Calculated properties

DFT (r2SCAN) gives ScCuPb (Pnma) a volume of the conventional unit cell (12 atoms) of 240.1 Å³.